Calculated properties

Ca₃VN₃(001) (Cmcm) on an AlAs(110) (F4̄3m) substrate
functional: r2SCAN+rVV10 with HSE06 band edges
valence band offset ΔE_v (positive if lower in AlAs): 0.0242 eV
conduction band offset ΔE_c (positive if lower in AlAs): -0.0485 eV

K₂PtCl₆(100) (Fm3̄m) on a BaS₃(001) (P4̄2₁m) substrate
functional: r2SCAN+rVV10 with HSE06 band edges
valence band offset ΔE_v (positive if lower in BaS₃): -0.807 eV
conduction band offset ΔE_c (positive if lower in BaS₃): -0.334 eV

SnF₄(001) (I4/mmm) on a TbN(100) (Fm3̄m) substrate
functional: r2SCAN+rVV10 with HSE06 band edges
remark: 4f levels left out
valence band offset ΔE_v (positive if lower in TbN): -5.75 eV
conduction band offset ΔE_c (positive if lower in TbN): -0.938 eV

I4/mmm La2O2Te(102) on P-43m Cu3NbSe4(100)
functional: r2SCAN+rVV10 with HSE06 band edges
valence band offset ΔE_v (positive if lower in Cu₃NbSe₄): 1.03 eV
conduction band offset ΔE_c (positive if lower in Cu₃NbSe₄): 1.50 eV

Sr₂PdO₃(001) (Immm) on a BaTiO₃(210) (P4mm) substrate
functional: r2SCAN+rVV10 with HSE06 band edges
valence band offset ΔE_v (positive if lower in BaTiO₃): 0.778 eV
conduction band offset ΔE_c (positive if lower in BaTiO₃): -0.477 eV

P63mc CdSe(0001)A on R-3 MnTiO3(0001)
functional: r2SCAN+rVV10 with HSE06 band edges
valence band offset ΔE_v (positive if lower in MnTiO₃): 0.72 eV
conduction band offset ΔE_c (positive if lower in MnTiO₃): -1.17 eV

CdSe(110) (F4̄3m) on an InGaSb₂(112) (P4̄m2) [zincblende (110)] substrate, fit 2
functional: r2SCAN+rVV10
remark: not checked against measurements
valence band offset ΔE_v (positive if lower in InGaSb₂): -1.32 eV
conduction band offset ΔE_c (positive if lower in InGaSb₂): -0.26 eV

Li₃As(0001) (P6₃/mmc) on a GaP(110) (F4̄3m) substrate
functional: r2SCAN+rVV10 with HSE06 band edges
valence band offset ΔE_v (positive if lower in GaP): 0.549 eV
conduction band offset ΔE_c (positive if lower in GaP): -0.582 eV

MgAl₂O₄(100) (Fd3̄m) on a HfO₂(001) (P4₂/nmc) substrate
functional: r2SCAN+rVV10 with HSE06 band edges
valence band offset ΔE_v (positive if lower in HfO₂): -1.01 eV
conduction band offset ΔE_c (positive if lower in HfO₂): -0.0423 eV

Fm-3m SrO(100) on P63/mmc Li3P(0001)
functional: r2SCAN+rVV10 with HSE06 band edges
valence band offset ΔE_v (positive if lower in Li₃P): -2.19 eV
conduction band offset ΔE_c (positive if lower in Li₃P): 1.30 eV

P-4m2 AlInP2(100) [zincblende (110)] on Pm-3m BaSnO3(110)
functional: r2SCAN+rVV10 with HSE06 band edges
valence band offset ΔE_v (positive if lower in BaSnO₃): 2.86 eV
conduction band offset ΔE_c (positive if lower in BaSnO₃): 2.46 eV

MgGeN₂(010) (Pna2₁) on a ZnGeN₂(010) (Pna2₁) substrate
functional: r2SCAN+rVV10 with HSE06 band edges
valence band offset ΔE_v (positive if lower in ZnGeN₂): -0.458 eV
conduction band offset ΔE_c (positive if lower in ZnGeN₂): 0.443 eV

KLaS₂(0001) (R3̄m) on a MoTe₂(0001) (P6₃/mmc) substrate, fit 2
functional: r2SCAN+rVV10 with HSE06 band edges
valence band offset ΔE_v (positive if lower in MoTe₂): 0.627 eV
conduction band offset ΔE_c (positive if lower in MoTe₂): 2.86 eV

Sr₂NBr(0001) (R3̄m) on a Ta₃N₅(001) (Cmcm) substrate
functional: r2SCAN+rVV10 with HSE06 band edges
valence band offset ΔE_v (positive if lower in Ta₃N₅): -0.676 eV
conduction band offset ΔE_c (positive if lower in Ta₃N₅): -0.0329 eV

SrCO₃(100) (Pnma) on a WSe₂(0001) (P6₃/mmc) substrate, fit 2
functional: r2SCAN+rVV10 with HSE06 band edges
valence band offset ΔE_v (positive if lower in WSe₂): -2.16 eV
conduction band offset ΔE_c (positive if lower in WSe₂): 2.83 eV

Cu₂ZnGeTe₄(100) (I4̄) on a MgMoN₂(101̄2) (P6₃/mmc) substrate
functional: r2SCAN+rVV10 with HSE06 band edges
valence band offset ΔE_v (positive if lower in MgMoN₂): -0.238 eV
conduction band offset ΔE_c (positive if lower in MgMoN₂): -1.13 eV

AlInAs₂(100) (P4̄m2) [zincblende (110)] on a GeO₂(101̄1) (P3₁21) substrate
functional: r2SCAN+rVV10 with HSE06 band edges
valence band offset ΔE_v (positive if lower in GeO₂): 3.60 eV
conduction band offset ΔE_c (positive if lower in GeO₂): -0.43 eV

SnO₂(100) (P4₂/mnm) on an AlInP₂(112) (P4̄m2) [zincblende (110)] substrate
functional: r2SCAN+rVV10 with HSE06 band edges
valence band offset ΔE_v (positive if lower in AlInP₂): -2.84 eV
conduction band offset ΔE_c (positive if lower in AlInP₂): -2.18 eV

Ga₂AsP(100) (P4̄m2) [zincblende (110)] on a Si(110) (Fd3̄m) substrate
functional: r2SCAN+rVV10 with HSE06 band edges
valence band offset ΔE_v (positive if lower in Si): -0.0280 eV
conduction band offset ΔE_c (positive if lower in Si): 0.616 eV

AlAs(110) (F4̄3m) on a CuBr(110) (F4̄3m) substrate
functional: r2SCAN+rVV10 with dielectric-dependent hybrid r2SCAN band edges
remark: not checked against measurements
valence band offset ΔE_v (positive if lower in CuBr): 0.58 eV
conduction band offset ΔE_c (positive if lower in CuBr): 0.14 eV

Mg₂Sn(110) (Fm3̄m) on a SnO₂(100) (P4₂/mnm) substrate, fit 2
functional: r2SCAN+rVV10 with HSE06 band edges
valence band offset ΔE_v (positive if lower in SnO₂): 3.49 eV
conduction band offset ΔE_c (positive if lower in SnO₂): 0.677 eV

Ag₂O₃(010) (Fdd2) on a MgCl₂(0001) (P3̄m1) substrate
functional: r2SCAN+rVV10 with HSE06 band edges
valence band offset ΔE_v (positive if lower in MgCl₂): 1.86 eV
conduction band offset ΔE_c (positive if lower in MgCl₂): -3.44 eV

Tm₂O₂S(011̄1) (P3̄m1) on a MgF₂(100) (P4₂/mnm) substrate
functional: r2SCAN+rVV10 with HSE06 band edges
remark: 4f levels left out
valence band offset ΔE_v (positive if lower in MgF₂): 5.33 eV
conduction band offset ΔE_c (positive if lower in MgF₂): -0.173 eV

P-3m1 MgBe2N2(0001) on I41/amd YPO4(110)
functional: r2SCAN+rVV10 with HSE06 band edges
valence band offset ΔE_v (positive if lower in YPO₄): 3.58 eV
conduction band offset ΔE_c (positive if lower in YPO₄): 1.13 eV